Calculated properties

When Sc3NiCu2 [Cmmm] is calculated with r²SCAN, the cell volume V is 197.9 Å³, the number of atoms in the cell is 12 and the volume per atom is 16.49 Å³.

We ran GGA-PBEsol on CrRu3 [Pmmn] and found that its cell volume V (Z = 2) is 102.9 Å³.

We ran MACE-MPA-0 (machine-learned potential) on ordered Mg0.5Zn0.5Sn0.5Si0.5O3 [R3] and found that its cell volume V (hexagonal axes) is 317.6 Å³ and its number of atoms in the cell is 30.

When CuAl2-type In2Cu [I4/mcm] is calculated with GGA-PBEsol, the cell volume V (Z = 4) is 230.0 Å³ and the volume per atom is 19.17 Å³.